BaCaZr8(PO4)12 in No. 2 / r2SCAN+rVV10 / computed band gap: 5.15 eV
Si2(CN2)N2 in Aea2 / GW (G₀W₀@r2SCAN) / computed band gap: 7.20 eV
K3SmBr6 in No. 146 / r2SCAN+rVV10 (remark: 4f levels left out) / computed band gap: 5.06 eV
(101)-oriented AgCuGa4 surface in No. 123, 13.7 Å film / HSE / computed band gap: 0.00 eV